Computed values

1. Al2GaNP2 (space group P3m1): PET-OMAD-S+D3(BJ) (machine-learned potential) cell volume V 100.4 Å³, number of atoms in the cell 6
2. B11 TiAg (space group P4/nmm): MACE-MPA-0 (a learned potential that was trained on PBE), at its own relaxed structure and not DFT's conventional cell volume 70.36 Å³, number of atoms in the cell 4
3. GeSi2N4 (space group P21/m): PET-OMat-S (machine-learned potential) volume of the unit cell 158.0 Å³, number of formula units Z 2
4. NbIrCo2 (space group P4/mmm): MS2 cell volume V (Z = 1) 50.82 Å³
5. HfCo2BSi (space group I4mm): r²SCAN+rVV10 unit-cell volume 114.2 Å³, number of atoms in the cell 10
6. Al8Ag7KO16 (space group P-6m2): HSE06 unit-cell volume (32 atoms) 359.4 Å³
7. Cu3PS4 (copper(I) tetrathiophosphate) (space group P-43m): r2SCAN unit cell volume 137.0 Å³, number of atoms in the cell 8
8. CaRuO3 (space group R-3c): r2SCAN (remark: doubtful) cell volume (hexagonal axes, Z = 6) 342.5 Å³
9. In2Se (diindium selenide) (space group Pn-3m): SevenNet-0 (machine-learned potential) unit cell volume 349.4 Å³, number of formula units Z 2, volume per atom 58.23 Å³
10. MoI2 (molybdenum(II) iodide) (space group Cmce): vdW-DF3-opt2 unit cell volume (Z = 24) 2480 Å³, volume per atom 34.45 Å³
11. MgCdZn2O4 (space group Amm2): PBE unit-cell volume 223.0 Å³, number of formula units Z 2
12. Ni3Cu2Ge2 (space group R-3m): r²SCAN+rVV10 cell volume V (hexagonal axes, Z = 3) 251.0 Å³
13. Sr2Ca2Sb2Se (space group I4/mmm): WC cell volume 474.4 Å³, number of atoms in the cell 14
14. LaNiO3H (space group Pmc21): r²SCAN+U unit cell volume (Z = 4) 258.0 Å³, volume per atom 10.75 Å³
15. LiKS (space group P63/mmc): MACE-MPA-0 (machine-learned potential) unit cell volume 140.2 Å³, number of formula units Z 2, volume per atom 23.37 Å³
16. TiLi2Cs2O4 (space group P-1): r2SCAN cell volume V 306.9 Å³, number of formula units Z 2
17. Ga3Al5As8 (space group R3m): PBEsol conventional cell volume (hexagonal axes, 48 atoms) 1094 Å³
18. Ir3Co3Cr2 (space group Fmmm): PBEsol (remark: doubtful) conventional cell volume 383.5 Å³, number of formula units Z 4, volume per atom 11.98 Å³
19. Ga2ZnSnN4 (space group Pm): PBEsol conventional cell volume (8 atoms) 99.04 Å³
20. Al8Mn4Th (space group I4/mmm): r2SCAN unit-cell volume (26 atoms) 415.5 Å³
21. Fe5V4Nb (space group P4/mmm): r2SCAN cell volume (10 atoms) 130.4 Å³
22. Ga2Ag2TaSc (space group Pmc21): MACE-MPA-0 (machine-learned potential) conventional cell volume (Z = 2) 213.3 Å³
23. Co3Ti3B2P (space group P-62m): r2SCAN unit cell volume 97.11 Å³, number of atoms in the cell 9
24. rutile niobium(IV) oxide: RPBE cell volume V 73.04 Å³, number of atoms in the cell 6